According to HSE06, LaHBrF (R-3m) has a calculated Eg^dir of 5.66 eV and a bandgap calculated with spin–orbit coupling (SOC) of 5.16 eV.
According to HSE06, Mn2FeTaO6 (manganese iron tantalum oxide) (R3) has a calculated Eg^dir of 3.04 eV, a bandgap calculated with spin–orbit coupling (SOC) of 3.00 eV, a ρ_calc of 6.52 g/cc and a decomposition energy (negative if stable) of 11 meV per atom.
At the HSE06 level, Rb5Hg2F12 (rubidium mercury fluoride) (C2/m) shows a calculated Eg^dir of 0.18 eV.
According to HSE06, CuHf2N3 (copper hafnium nitride) (R-3m) has a calculated Eg^dir of 2.65 eV and a bandgap calculated with spin–orbit coupling (SOC) of 2.38 eV.
At the HSE06 level, LiCuPu2O8 (lithium copper plutonium oxide) (Cmmm) shows a calculated Eg^dir of 0.47 eV.
According to r²SCAN, CsIrTaO6 (Imma) has a calculated Eg^dir of 0.38 eV and a bandgap calculated with spin–orbit coupling (SOC) of 0.34 eV.
According to HSE06, CaAl2SiO4(OH)4 (I4_1/a) has a calculated Eg^dir of 6.74 eV and a bandgap calculated with spin–orbit coupling (SOC) of 6.70 eV.
At the HSE06 level, LiBaHoTe3 (lithium barium holmium telluride) (Cmcm) (remark: 4f levels left out) shows a calculated Eg^dir of 1.73 eV, a bandgap calculated with spin–orbit coupling (SOC) of 1.26 eV and a calculated lowest direct bandgap including spin-orbit interaction of 1.59 eV.